First-principles data

AmKHP3O10 (space group P-1) was studied in DFT (r2SCAN), where its unit cell volume equals 431.7 Å³ and its number of formula units Z equals 2.

Within DFT (r2SCAN), In4PdIrSr2 (space group Amm2) is found to have a conventional cell volume (Z = 2) of 391.7 Å³ and a volume per atom of 24.48 Å³.

YC6 (space group Pm-3m) was studied in DFT (PBE), where its unit cell volume (7 atoms) equals 65.43 Å³.

Ba2TaO6B (space group Cc) was studied in DFT (r2SCAN), where its conventional cell volume (40 atoms) equals 597.6 Å³.

AlCu2BSe4 (space group I-4) was studied in hybrid DFT (HSE06), where its cell volume equals 310.5 Å³ and its number of formula units Z equals 2.

Within PBE+D3(BJ), Cd2Sb2Te5 (space group P-3m1) is found to have a volume of the conventional unit cell of 264.1 Å³ and a number of formula units Z of 1.

Within r2SCAN+U, YNiO4B (space group P21/c) is found to have a unit cell volume of 623.3 Å³ and a number of formula units Z of 8.

LiScSe2 (space group P4/mmm) was studied in DFT (r2SCAN), where its conventional cell volume equals 80.28 Å³ and its number of formula units Z equals 1.

GdY3Sc4O12 (space group Pm) was studied in hybrid DFT (HSE06), where its volume of the conventional unit cell equals 245.4 Å³ and its number of formula units Z equals 1.

Within SCAN, Sn2NiAu (space group P-6m2) is found to have a unit cell volume (8 atoms) of 153.1 Å³.

Within LAK, MgSr2Se3 (space group Immm) is found to have a unit-cell volume of 338.0 Å³ and a number of atoms in the cell of 12.

PtPdFeMn (space group Pmm2) was studied in DFT (PBEsol) (remark: not the ground state), where its cell volume V equals 55.25 Å³ and its number of atoms in the cell equals 4.